AlPTe3Se (P1, no. 1) by DFT (r2SCAN) => lowest optical phonon at the zone centre (negative if imaginary) 40.04 cm⁻¹
TaNb4Ge3 (I4/mcm), (001) surface by DFT (r2SCAN) => surface energy 2.01 J/m²
In5Ag4La2 (Immm, no. 71) by DFT (r2SCAN) => formation energy -0.36 eV per atom
SnLaO (P4/nmm, no. 129) by HISS (remark: doubtful) => density of states within about 0.4 eV of the Fermi level 0.237 states/eV per atom
B6P (R-3m, no. 166) by DFT (r2SCAN) => Frohlich mass (hole) 0.63 m_e, Frohlich mass (electron) 0.42 m_e
ScTe5 (Cm, no. 8) by r²SCAN+rVV10 => volume 30.3 Å³ per atom
BiCu3O8Se2Cl (Pmmn, no. 59) by r²SCAN+rVV10 => electron mass (along a) 1.8 m_e, electron mass (along b) 1.9 m_e, electron mass (along c) 4.0 m_e
β-Ga2O3, Mg_Ga-Sn_Ga associate by hybrid DFT (HSE06) (remark: shallow levels aren't counted) => highest stable charge 1 e, lowest stable charge 0 e